Computed values

Calculations on the (100) surface of Ga2BAs3 in I-4m2 (7.5 Å film) with DFT-PBEsol yield a surface energy γ of 0.7 J m⁻². With r2SCAN+rVV10, we obtain for the (0001) surface plane of Bi2GeTe4 in R-3m, no. 166 a surface energy γ of 0.1 J m⁻². With r2SCAN+rVV10, we obtain for the (112) surface plane of Ru2TaGe in I4/mmm, no. 139 a surface energy γ of 1.8 J m⁻². With DFT-r2SCAN, we obtain for the (110) surface plane of Rb3MnH5 in I4/mcm, no. 140 (top layer half a layer of Rb2H2, then Rb) a surface energy γ of 0.3 J m⁻². With DFT-r2SCAN, we obtain for the (11-20) surface of NaCd4P3 in R-3m (10.8 Å film) a surface energy γ of 0.6 J m⁻². Calculations on the (131) surface plane of ThSn2 in Cmcm, no. 63 with r2SCAN+rVV10 yield a surface energy γ of 1.2 J m⁻². With DFT-r2SCAN, we obtain for the (0001) surface plane of hexagonal Mn5Si3 in P63/mcm, no. 193 (top layer half a layer of Mn, then Mn3Si3) a surface energy γ of 1.8 J m⁻². With DFT-r2SCAN, we obtain for the (110) surface plane of YTi2N3 in I4/mmm, no. 139 a surface energy γ of 0.7 J m⁻². With DFT-r2SCAN, we obtain for the (010) surface plane of Li2NbO3 in C2/m, no. 12 (thickness t = 13.2 Å) a surface energy γ of 1.8 J m⁻². Calculations on the (130) surface plane of In2Te2S in Imm2, no. 44 (top layer In, then Te) with r2SCAN+rVV10 yield a surface energy γ of 0.4 J m⁻².